First-principles data

## BaAgCuSeS in C2/m
HSE06 results
cell volume (20 atoms): 470.6 Å³
volume per atom: 23.53 Å³

## Hf8Ru3Pd in P4/mmm
MS0 results
cell volume: 218.6 Å³
number of formula units Z: 1

## Ba4Zn3CdSn4 in Imm2
r²SCAN results
cell volume: 778.8 Å³
number of formula units Z: 2

## Ba2Cr2OSe2F2 in I4/mmm
PBEsol results
remark: not the ground state
cell volume: 331.6 Å³
number of atoms in the cell: 18

## Ti5TaSb2 in P-4m2
rev-vdW-DF2 results
cell volume (Z = 1): 142.8 Å³

## TiNiCu2 in P21/m
HSE06 results
cell volume: 100.9 Å³
number of formula units Z: 2

## InGaTeSe in Ima2
PET-OMAD-S (machine-learned potential) results
cell volume (16 atoms): 427.1 Å³

## L12 TiIr3 in Pm-3m
PBE results
cell volume: 58.16 Å³
number of atoms in the cell: 4